{"compound": "cubic CuGa₂", "space_group": "No. 225", "system": "spin-orbit: if heavy", "method": "phonons alone in r2SCAN, at 300 K", "phonon-limited electrical resistivity at 300 K [micro-ohm cm]": 6.17, "electronic mean free path ℓ at T = 300 K from r²SCAN, with any spin–orbit coupling correction included [nm]": 13.4}
{"compound": "cubic Sr₇YO₈", "space_group": "No. 225", "system": "spin-orbit: if heavy", "method": "phonons alone in r2SCAN, at 300 K", "phonon-limited electrical resistivity at 300 K [micro-ohm cm]": 34.16, "electronic mean free path ℓ at T = 300 K from r²SCAN, with any spin–orbit coupling correction included [nm]": 10.4}
{"compound": "tetragonal KCo₂P₂", "space_group": "No. 139", "system": "spin-orbit: if heavy", "method": "phonons alone in r2SCAN, at 300 K", "phonon-limited electrical resistivity at 300 K [micro-ohm cm]": 17.72, "electronic mean free path ℓ at T = 300 K from r²SCAN, with any spin–orbit coupling correction included [nm]": 12.9}